Computed values

Hf8RhCu3 (space group P4/mmm); r2SCAN meta-GGA; unscreened plasma energy of the conduction electrons 3.32 eV; lowest of the three principal unscreened plasma energies 1.85 eV; lowest plasmon energy 15.99 eV; fraction of incident sunlight absorbed by an opaque specimen 42 %; daylight transmittance of a 10 nm film 22 %; width of the photon-energy range with hyperbolic dispersion 0.00 eV
tetragonal SrCuBiAs (space group P4/nmm, no. 129); r²SCAN+rVV10; unscreened plasma energy of the conduction electrons 5.64 eV; lowest of the three principal unscreened plasma energies 1.51 eV; lowest plasmon energy 2.58 eV; transparency bandwidth above the plasmon resonance 0.00 eV; localised surface plasmon Q factor (−ε1/ε2) for 633 nm light 1.1; fraction of incident sunlight absorbed by an opaque specimen 40 %
hexagonal HoCo3B2 (space group P6/mmm, no. 191); r2SCAN meta-GGA; unscreened plasma energy of the conduction electrons 3.03 eV; lowest plasmon energy 13.87 eV; localised surface plasmon Q factor (−ε1/ε2) for 633 nm light 0.06; fraction of incident sunlight absorbed by an opaque specimen 44 %; daylight transmittance of a 10 nm film 25 %; mean imaginary dielectric constant ε₂ due to interband transitions at wavelengths of 800 to 2500 nm 34
LaPt4Au (space group F-43m); r2SCAN meta-GGA; unscreened plasma energy of the conduction electrons 4.93 eV; lowest plasmon energy 10.84 eV; fraction of incident sunlight absorbed by an opaque specimen 42 %; daylight transmittance of a 10 nm film 22 %; mean imaginary dielectric constant ε₂ due to interband transitions at wavelengths of 800 to 2500 nm 30
orthorhombic PtSc6S4 (space group Cmcm, no. 63); r2SCAN meta-GGA; unscreened plasma energy of the conduction electrons 2.49 eV; lowest of the three principal unscreened plasma energies 1.86 eV; lowest plasmon energy 18.13 eV; localised surface plasmon Q factor (−ε1/ε2) for 633 nm light 0.44; fraction of incident sunlight absorbed by an opaque specimen 45 %; daylight transmittance of a 10 nm film 48 %
hexagonal Nb3GaC2 (space group P63/mmc, no. 194); r2SCAN meta-GGA; unscreened plasma energy of the conduction electrons 2.53 eV; lowest of the three principal unscreened plasma energies 1.99 eV; localised surface plasmon Q factor (−ε1/ε2) for 633 nm light 0.03; fraction of incident sunlight absorbed by an opaque specimen 42 %; daylight transmittance of a 10 nm film 15 %; mean imaginary dielectric constant ε₂ due to interband transitions at wavelengths of 800 to 2500 nm 34
orthorhombic BaRh2AsP (space group Cmcm, no. 63); r2SCAN meta-GGA; unscreened plasma energy of the conduction electrons 2.97 eV; lowest of the three principal unscreened plasma energies 2.65 eV; lowest plasmon energy 13.36 eV; fraction of incident sunlight absorbed by an opaque specimen 52 %; daylight transmittance of a 10 nm film 39 %; width of the photon-energy range with hyperbolic dispersion 0.00 eV
tetragonal Pt12Ga3Sn (space group P4/mmm, no. 123); r2SCAN meta-GGA; unscreened plasma energy of the conduction electrons 2.84 eV; lowest of the three principal unscreened plasma energies 2.49 eV; lowest plasmon energy 21.36 eV; fraction of incident sunlight absorbed by an opaque specimen 40 %; daylight transmittance of a 10 nm film 10 %; width of the photon-energy range with hyperbolic dispersion 0.00 eV
hexagonal Sc8Se (space group P-62m, no. 189); r2SCAN meta-GGA; unscreened plasma energy of the conduction electrons 2.43 eV; lowest of the three principal unscreened plasma energies 1.55 eV; lowest plasmon energy 10.68 eV; fraction of incident sunlight absorbed by an opaque specimen 48 %; daylight transmittance of a 10 nm film 24 %; width of the photon-energy range with hyperbolic dispersion 0.02 eV
Ba3Zn2Bi4 (space group C2/m); r²SCAN+rVV10; unscreened plasma energy of the conduction electrons 2.23 eV; lowest of the three principal unscreened plasma energies 1.34 eV; lowest plasmon energy 9.97 eV; fraction of incident sunlight absorbed by an opaque specimen 55 %; daylight transmittance of a 10 nm film 26 %; width of the photon-energy range with hyperbolic dispersion 0.00 eV
orthorhombic La2SiN3 (space group Cmce, no. 64); r2SCAN meta-GGA; unscreened plasma energy of the conduction electrons 3.23 eV; lowest of the three principal unscreened plasma energies 2.68 eV; lowest plasmon energy 1.47 eV; transparency bandwidth above the plasmon resonance 0.26 eV; fraction of incident sunlight absorbed by an opaque specimen 66 %; daylight transmittance of a 10 nm film 84 %
rhombohedral Sc2Ag2C (space group R-3m, no. 166); r2SCAN meta-GGA; unscreened plasma energy of the conduction electrons 3.17 eV; lowest of the three principal unscreened plasma energies 2.08 eV; lowest plasmon energy 7.18 eV; fraction of incident sunlight absorbed by an opaque specimen 45 %; daylight transmittance of a 10 nm film 31 %; width of the photon-energy range with hyperbolic dispersion 0.00 eV